Calculated properties

Crystal	Symmetry	Case	Method	Result
triclinic SnNi8As2	P-1	-	r2SCAN meta-GGA	states at the Fermi level 0.56 per eV per atom
tetragonal Pd2Mo	I4/mmm	-	TM	density of states within about 0.2 eV of the Fermi level 0.867 states/eV per atom; mean Fermi velocity 2.039 10⁵ m/s
orthorhombic ScZnSr2O5	Cmc21	-	r2SCAN meta-GGA	mean phonon frequency 269 cm-1; Debye temperature of the mean phonon frequency 517 K; widest phonon gap 10 cm-1; zero point energy 50.1 meV/atom; isochoric specific heat at 298 K 0.524 J/(g K)
Ba3Hf2O7	I4/mmm	+1.5% biaxial strain in the (100) plane, other dimensions held	DFT (PBEsol)	lowest optical phonon at the zone centre (negative if imaginary) 57.40 cm⁻¹; mean electronic relative permittivity 4.537; long-wavelength refractive index (mean over directions) 2.130